{"formula": "AsRuTe (001)", "sg": "P2_1/c", "case": "terminated by Te over As", "xc": "r2SCAN meta-GGA", "direction-averaged surface stress (tensile positive) [N/m]": -0.1}
{"formula": "Ca2GeZn3", "sg": "P-6m2", "xc": "r²SCAN+rVV10", "compression modulus [GPa]": 53}
{"formula": "BLaO3", "sg": "Pnma", "xc": "HSE06 hybrid DFT", "calculated minimum direct energy gap [eV]": 6.70, "calculated Eg^SOC [eV]": 6.67, "density ρ [g/cm³]": 5.31, "ΔE vs. competing phases [meV atom⁻¹]": -62, "measured": "BLaO3 (high-temperature monoclinic, P21/m): density = 5.06 g/cm³ (directly measured density)"}
{"formula": "O9Sn2Ta2", "sg": "P2/m", "case": "temperature: 300, grain: 20", "xc": "Boltzmann equation in the hybrid HSE06", "HSE06-BTE ⟨κl⟩ at room temperature [W/m-K]": 10.83, "lattice contribution to the thermal conductivity at room temperature, minimized over direction (Boltzmann equation, HSE06 hybrid functional) [W/m-K]": 5.08, "HSE06 Boltzmann-transport lattice thermal conductivity anisotropy (highest/lowest direction) at room temperature": 2.91, "mode-averaged relative phonon linewidth ⟨Γ/ω⟩ (HSE06 + BTE, 300 K) [%]": 1.80, "fractional contribution of the wave-like channel to κph at room temperature (BTE, HSE06 force constants) [%]": 4.00, "average lattice thermal conductivity at room temperature for a grain size of 20 nm (HSE06) [W/m-K]": 5.3}
{"formula": "AgBr4Np", "sg": "P2/m", "xc": "r²SCAN+rVV10", "mean atomic volume [Å3/atom]": 31}
{"formula": "IrMnMoSi", "sg": "Imm2", "xc": "r2SCAN meta-GGA", "remark": "doubtful", "density of states N(E) averaged over approximately EF ± 0.4 eV [states/eV per atom]": 0.310, "spin polarisation near the Fermi level [%]": 53.02, "maximum local spin moment [μ_B]": 3.093}
{"formula": "VNi3Al2", "sg": "P4/mmm", "xc": "r2SCAN meta-GGA", "real part of the dielectric function at 633 nm": 2.7, "imaginary part of the dielectric function at 633 nm": 15}
{"formula": "MgOSc3", "sg": "Cmcm", "xc": "r2SCAN meta-GGA", "ε2^inter(0.5 eV)": 44, "ε2^inter(0.75 eV)": 37, "ε2^inter(1 eV)": 25, "ε2^inter(1.25 eV)": 21, "ε2^inter(1.5 eV)": 20, "ε2^inter(2 eV)": 12}
{"formula": "Br6CsUV", "sg": "P312", "xc": "r²SCAN+U+rVV10", "magnitude of the spin contribution to the uranium magnetic moment in the presence of SOC [μ_B]": 2.66, "magnitude of the spin contribution to the vanadium magnetic moment in the presence of SOC [μ_B]": 2.60, "total spin magnetic moment with spin-orbit coupling [μB per formula unit]": 5.90}
{"formula": "O4SeTl2", "sg": "Pnma", "xc": "optB88-vdW", "enthalpy of formation [eV atom⁻¹]": -0.9, "measured": "formation enthalpy = -151 kcal/mol (298 K)"}
{"formula": "AgLaSe3Sr", "sg": "Cmcm", "xc": "r²SCAN+rVV10", "⟨q_Bader⟩(Ag) [e]": 0.10, "⟨q_Bader⟩(Sr) [e]": 1.54, "⟨q_Bader⟩(La) [e]": 1.82, "⟨q_Bader⟩(Se) [e]": -1.15}
{"formula": "Ge2O6Sn", "sg": "C2/c", "xc": "r2SCAN meta-GGA", "energy above the convex hull [meV atom⁻¹]": 78, "cohesion energy [eV atom⁻¹]": 4.88, "density ρ [g/cm³]": 5.00, "energy of formation including the spin-orbit interaction [eV atom⁻¹]": -1.754}
{"formula": "HNTi", "sg": "F-43m", "case": "+4.5% [001]/[110] shear strain", "xc": "DFT (PBEsol)", "softest optical mode frequency at q = 0 (negative if unstable) [cm⁻¹]": 197.7}
{"formula": "MoTeSe on MoTe2", "xc": "HSE06 with r²SCAN's spin-orbit shift", "calculated bandgap of MoTe2 [eV]": 1.367, "calculated bandgap of MoTeSe [eV]": 1.592}
{"formula": "Al3Cu9Sn", "sg": "P-43m", "xc": "r2SCAN meta-GGA", "enthalpy of formation [eV atom⁻¹]": -0.1}
{"formula": "La6Bi2As3Te", "sg": "C2/m", "xc": "r²SCAN+rVV10", "electric field gradient Vzz at Bi [×10²¹ V/m²]": 1.81, "electric field gradient asymmetry η at the bismuth nucleus": 0.07, "magnitude of CQ(Bi) [MHz]": 18.5, "maximum bismuth nuclear quadrupole resonance (NQR) frequency [MHz]": 3.08, "electric field gradient Vzz at Te [×10²¹ V/m²]": -2.62, "electric field gradient asymmetry η at the tellurium nucleus": 0.63}